{"compound": "ScFeP (scandium iron phosphide)", "space_group": "#11", "method": "r²SCAN", "net magnetization [Bohr magnetons per atom]": 0.67}
{"compound": "CrPdPt3 intermetallic", "space_group": "#12", "method": "r²SCAN", "net magnetization [Bohr magnetons per atom]": 0.00}
{"compound": "ordered Ga0.5Al0.5Sb0.5As0.5", "space_group": "#160", "method": "r²SCAN+rVV10", "net magnetization [Bohr magnetons per atom]": 0.00}
{"compound": "CsAgCo2Br6", "space_group": "C2/c", "method": "r²SCAN+U+rVV10", "net magnetization [Bohr magnetons per atom]": 0.00}
{"compound": "ScVMn4 intermetallic", "space_group": "#160", "method": "r²SCAN", "net magnetization [Bohr magnetons per atom]": 0.65}
{"compound": "TbNiAs (terbium nickel arsenide)", "space_group": "#187", "method": "r²SCAN", "remark": "4f moments left out", "net magnetization [Bohr magnetons per atom]": 0.00}
{"compound": "MoMnIrSi (molybdenum manganese iridium silicide)", "space_group": "#216", "method": "r²SCAN", "net magnetization [Bohr magnetons per atom]": 0.52}
{"compound": "Rb3Tl2US6 (rubidium thallium uranium sulfide)", "space_group": "#12", "method": "r²SCAN+rVV10", "net magnetization [Bohr magnetons per atom]": 0.08}
{"compound": "NbCoNiAl", "space_group": "F-43m", "system": "-1.5% biaxial strain in the (001) plane", "method": "HSE06", "net magnetization [Bohr magnetons per atom]": 0.47}
{"compound": "Fe7Al2 intermetallic", "space_group": "#164", "method": "r²SCAN", "net magnetization [Bohr magnetons per atom]": 1.92}
{"compound": "scheelite-type SmAsO4", "system": "(001) biaxial strain, ε = +1.6%", "method": "PBEsol", "net magnetization [Bohr magnetons per atom]": 0.83}
{"compound": "YReNi4 intermetallic", "space_group": "#216", "method": "r²SCAN+rVV10", "net magnetization [Bohr magnetons per atom]": 0.67}